Q: What does a learned potential, on a structure that the potential relaxed and DFT didn't give for Yb₂OF₂ in P3̄m1?
A: The mean atomic volume of the structure optimised with a machine-learned potential and not with DFT is 14.08 Å3/atom, the ΔEf with both energy and relaxation from an ML potential instead of DFT is -3.620 eV per atom and the energy relative to competing phases from a machine-learning potential, on a geometry optimized with the potential but not with DFT is 43 meV per atom.

Task: estimate the a learned potential, on a structure that the potential relaxed and DFT didn't result for Bi₆Ba₂Te₃ in C2/m.
Answer: mean atomic volume of the structure optimised with a machine-learned potential and not with DFT 38.19 Å3/atom, ΔEf with both energy and relaxation from an ML potential instead of DFT -0.715 eV per atom and energy relative to competing phases from a machine-learning potential, on a geometry optimized with the potential but not with DFT 80 meV per atom

Q: What does a learned potential, on a structure that the potential relaxed and DFT didn't give for CsMgMoN3 in Cmc21?
A: The mean atomic volume of the structure optimised with a machine-learned potential and not with DFT is 14.82 Å3/atom, the ΔEf with both energy and relaxation from an ML potential instead of DFT is -0.452 eV per atom and the energy relative to competing phases from a machine-learning potential, on a geometry optimized with the potential but not with DFT is 206 meV per atom.

Task: estimate the a learned potential, on a structure that the potential relaxed and DFT didn't result for Ni₄ScB₂ in P4₂/mnm.
Answer: mean atomic volume of the structure optimised with a machine-learned potential and not with DFT 10.28 Å3/atom, ΔEf with both energy and relaxation from an ML potential instead of DFT -0.459 eV per atom and energy relative to competing phases from a machine-learning potential, on a geometry optimized with the potential but not with DFT 51 meV per atom

Q: What does a learned potential, on a structure that the potential relaxed and DFT didn't give for Hf₃Cs₂F₁₄ in I2₁3?
A: The mean atomic volume of the structure optimised with a machine-learned potential and not with DFT is 15.73 Å3/atom, the ΔEf with both energy and relaxation from an ML potential instead of DFT is -3.797 eV per atom and the energy relative to competing phases from a machine-learning potential, on a geometry optimized with the potential but not with DFT is 104 meV per atom.

Q: What does a learned potential, on a structure that the potential relaxed and DFT didn't give for ZrBe₂B₂O₇ in P1?
A: The mean atomic volume of the structure optimised with a machine-learned potential and not with DFT is 8.68 Å3/atom, the ΔEf with both energy and relaxation from an ML potential instead of DFT is -2.944 eV per atom and the energy relative to competing phases from a machine-learning potential, on a geometry optimized with the potential but not with DFT is 200 meV per atom.

Task: estimate the a learned potential, on a structure that the potential relaxed and DFT didn't result for PbHgRhLa in F4̄3m.
Answer: mean atomic volume of the structure optimised with a machine-learned potential and not with DFT 22.93 Å3/atom, ΔEf with both energy and relaxation from an ML potential instead of DFT -0.383 eV per atom and energy relative to competing phases from a machine-learning potential, on a geometry optimized with the potential but not with DFT 222 meV per atom

Task: estimate the a learned potential, on a structure that the potential relaxed and DFT didn't result for LaYC2O6 in Cm.
Answer: mean atomic volume of the structure optimised with a machine-learned potential and not with DFT 12.55 Å3/atom, ΔEf with both energy and relaxation from an ML potential instead of DFT -2.677 eV per atom and energy relative to competing phases from a machine-learning potential, on a geometry optimized with the potential but not with DFT 119 meV per atom

Q: What does a learned potential, on a structure that the potential relaxed and DFT didn't give for Cu₂CO₃Br₂ in P2/c?
A: The mean atomic volume of the structure optimised with a machine-learned potential and not with DFT is 15.54 Å3/atom, the ΔEf with both energy and relaxation from an ML potential instead of DFT is -0.855 eV per atom and the energy relative to competing phases from a machine-learning potential, on a geometry optimized with the potential but not with DFT is 55 meV per atom.

Q: What does a learned potential, on a structure that the potential relaxed and DFT didn't give for K2FeAuI6 in P21/c?
A: The mean atomic volume of the structure optimised with a machine-learned potential and not with DFT is 36.22 Å3/atom, the ΔEf with both energy and relaxation from an ML potential instead of DFT is -0.740 eV per atom and the energy relative to competing phases from a machine-learning potential, on a geometry optimized with the potential but not with DFT is 79 meV per atom.

Task: estimate the a learned potential, on a structure that the potential relaxed and DFT didn't result for Mg2Ni3Bi3 in R-3m.
Answer: mean atomic volume of the structure optimised with a machine-learned potential and not with DFT 19.40 Å3/atom, ΔEf with both energy and relaxation from an ML potential instead of DFT -0.124 eV per atom and energy relative to competing phases from a machine-learning potential, on a geometry optimized with the potential but not with DFT 58 meV per atom

Task: estimate the a learned potential, on a structure that the potential relaxed and DFT didn't result for KTi2CS2 in P-3m1.
Answer: mean atomic volume of the structure optimised with a machine-learned potential and not with DFT 15.76 Å3/atom, ΔEf with both energy and relaxation from an ML potential instead of DFT -1.255 eV per atom and energy relative to competing phases from a machine-learning potential, on a geometry optimized with the potential but not with DFT 130 meV per atom

Task: estimate the a learned potential, on a structure that the potential relaxed and DFT didn't result for Li₄SbO₅ in P1̄.
Answer: mean atomic volume of the structure optimised with a machine-learned potential and not with DFT 9.54 Å3/atom, ΔEf with both energy and relaxation from an ML potential instead of DFT -1.972 eV per atom and energy relative to competing phases from a machine-learning potential, on a geometry optimized with the potential but not with DFT 58 meV per atom

Q: What does a learned potential, on a structure that the potential relaxed and DFT didn't give for LiSb₃O₇ in Pc?
A: The mean atomic volume of the structure optimised with a machine-learned potential and not with DFT is 11.40 Å3/atom, the ΔEf with both energy and relaxation from an ML potential instead of DFT is -1.737 eV per atom and the energy relative to competing phases from a machine-learning potential, on a geometry optimized with the potential but not with DFT is 24 meV per atom.

Q: What does a learned potential, on a structure that the potential relaxed and DFT didn't give for Be₂CaB₂O₆ in C2?
A: The mean atomic volume of the structure optimised with a machine-learned potential and not with DFT is 8.26 Å3/atom, the ΔEf with both energy and relaxation from an ML potential instead of DFT is -2.970 eV per atom and the energy relative to competing phases from a machine-learning potential, on a geometry optimized with the potential but not with DFT is 128 meV per atom.

Q: What does a learned potential, on a structure that the potential relaxed and DFT didn't give for NiBeS₂ in P4̄m2?
A: The mean atomic volume of the structure optimised with a machine-learned potential and not with DFT is 15.23 Å3/atom, the ΔEf with both energy and relaxation from an ML potential instead of DFT is -0.807 eV per atom and the energy relative to competing phases from a machine-learning potential, on a geometry optimized with the potential but not with DFT is 85 meV per atom.

Task: estimate the a learned potential, on a structure that the potential relaxed and DFT didn't result for PbPt₃K₂ in R3̄m.
Answer: mean atomic volume of the structure optimised with a machine-learned potential and not with DFT 26.46 Å3/atom, ΔEf with both energy and relaxation from an ML potential instead of DFT 0.056 eV per atom and energy relative to competing phases from a machine-learning potential, on a geometry optimized with the potential but not with DFT 227 meV per atom

Task: estimate the a learned potential, on a structure that the potential relaxed and DFT didn't result for FeNbTe in Pnma.
Answer: mean atomic volume of the structure optimised with a machine-learned potential and not with DFT 16.25 Å3/atom, ΔEf with both energy and relaxation from an ML potential instead of DFT 0.052 eV per atom and energy relative to competing phases from a machine-learning potential, on a geometry optimized with the potential but not with DFT 402 meV per atom

Q: What does a learned potential, on a structure that the potential relaxed and DFT didn't give for CsCuH2 in C2/c?
A: The mean atomic volume of the structure optimised with a machine-learned potential and not with DFT is 18.79 Å3/atom, the ΔEf with both energy and relaxation from an ML potential instead of DFT is -0.174 eV per atom and the energy relative to competing phases from a machine-learning potential, on a geometry optimized with the potential but not with DFT is -36 meV per atom.